## orthorhombic TiZrSi$_2$ (space group Pmc2$_1$)
PET-OMat-S (machine-learned potential) results
unit cell volume: 131.6 Å³
number of atoms in the cell: 8

## orthorhombic Ga$_2$RhMg$_3$ (space group Immm)
DFT-r2SCAN results
unit cell volume (12 atoms): 214.2 Å³
volume per atom: 17.85 Å³

## GeZrCSn (space group P3m1)
DFT-PBEsol results
unit cell volume (Z = 1): 77.94 Å³

## tetragonal UOCl$_4$ (space group I4/m)
r2SCAN+rVV10 results
unit-cell volume (12 atoms): 315.4 Å³